formula & space group & case & functional & E_bind (> 0 is attractive) for EF at midgap [eV] & E_bind (> 0 is attractive) for EF at the CBM [eV] & E_bind (> 0 is attractive) for neutral defects [eV] \\
\hline
monoclinic HfO2 & No. 14 & Ti–S complex (Ti_{Hf}–S_{O}) & HSE06 hybrid DFT & 0.76 & 0.64 & 0.76 \\